DFT results

CrFe3Rh12 (P4/mmm) by r²SCAN with spin–orbit coupling → BH_max limit 68 kJ/m³, total spin magnetisation (μ₀M_spin) 0.59 T